Calculated properties

Ni2NbPO7 [Cm] by r2SCAN+rVV10 (remark: not the ground state) => volume of the conventional unit cell (22 atoms) 256.1 Å³
V5Co [Cmmm] by r2SCAN meta-GGA => volume of the conventional unit cell (12 atoms) 152.4 Å³, volume per atom 12.70 Å³